Tl3NbS4 (I-43m) by r²SCAN+rVV10 => ⟨q_Bader⟩(Tl) 0.61 e, ⟨q_Bader⟩(Nb) 1.90 e, ⟨q_Bader⟩(S) -0.94 e
CH5Br3SZn (P1) by r²SCAN+rVV10 => ⟨q_Bader⟩(Zn) 1.01 e, ⟨q_Bader⟩(C) -0.16 e, ⟨q_Bader⟩(H) 0.13 e, ⟨q_Bader⟩(S) 0.24 e, ⟨q_Bader⟩(Br) -0.58 e
monoclinic TiPd₂Au₂ (No. 11) by r²SCAN => ⟨q_Bader⟩(Ti) 1.61 e, ⟨q_Bader⟩(Pd) -0.36 e, ⟨q_Bader⟩(Au) -0.45 e
Ca6RhSb2 (P-62m) by r²SCAN+rVV10 => ⟨q_Bader⟩(Ca) 1.28 e, ⟨q_Bader⟩(Rh) -3.24 e, ⟨q_Bader⟩(Sb) -2.21 e
tetragonal Sr₂Ca₂In₂N (No. 141) by r²SCAN => ⟨q_Bader⟩(Sr) 1.31 e, ⟨q_Bader⟩(Ca) 1.31 e, ⟨q_Bader⟩(In) -1.60 e, ⟨q_Bader⟩(N) -2.04 e
tetragonal La₂NiCu₃Sn₄ (No. 115) by r²SCAN => ⟨q_Bader⟩(La) 1.52 e, ⟨q_Bader⟩(Ni) -0.53 e, ⟨q_Bader⟩(Cu) -0.45 e, ⟨q_Bader⟩(Sn) -0.29 e
tetragonal Ca₂Rh₃IrSn₄ (No. 115) by r²SCAN => ⟨q_Bader⟩(Ca) 1.46 e, ⟨q_Bader⟩(Rh) -1.03 e, ⟨q_Bader⟩(Ir) -1.14 e, ⟨q_Bader⟩(Sn) 0.33 e
monoclinic Ba₂GeSb₂ (No. 12) by r²SCAN+rVV10 => ⟨q_Bader⟩(Ba) 1.26 e, ⟨q_Bader⟩(Ge) -0.42 e, ⟨q_Bader⟩(Sb) -1.05 e
monoclinic LaScFe₂Ge₂C (No. 8) by r²SCAN => ⟨q_Bader⟩(La) 1.50 e, ⟨q_Bader⟩(Sc) 1.64 e, ⟨q_Bader⟩(Fe) 0.17 e, ⟨q_Bader⟩(Ge) -0.97 e, ⟨q_Bader⟩(C) -1.56 e
Sr2CaYS4 (P2/m) by r²SCAN => ⟨q_Bader⟩(Sr) 1.45 e, ⟨q_Bader⟩(Ca) 1.48 e, ⟨q_Bader⟩(Y) 1.90 e, ⟨q_Bader⟩(S) -1.57 e
tetragonal La₂Sc₂Pt₂O (No. 139) by r²SCAN => ⟨q_Bader⟩(La) 1.38 e, ⟨q_Bader⟩(Sc) 1.64 e, ⟨q_Bader⟩(Pt) -2.28 e, ⟨q_Bader⟩(O) -1.48 e
HfZr2Ir2In3 (Amm2) by r²SCAN => ⟨q_Bader⟩(Hf) 1.64 e, ⟨q_Bader⟩(Zr) 1.59 e, ⟨q_Bader⟩(Ir) -1.93 e, ⟨q_Bader⟩(In) -0.32 e